## K2PbIn2O6 (space group C2/m, #12)
r2SCAN results
V_zz(In): 6.95 ×10²¹ V/m²
In-site field-gradient asymmetry parameter: 0.12
magnitude of the In quadrupole coupling constant: 130 MHz
highest NQR transition frequency for In: 21.6 MHz